Task: estimate the r²SCAN+U+rVV10 result for LiIn2VCl5 (#36).
Answer: energy of formation -1.4 eV/atom

Q: What does r²SCAN+rVV10 give for Tl3ZrBr6 (#14)?
A: The sizes of spin moments (with spin-orbit coupling, Zr) is 0.58 μB and the net spin moment (with spin-orbit coupling) is 0.99 μB per formula unit.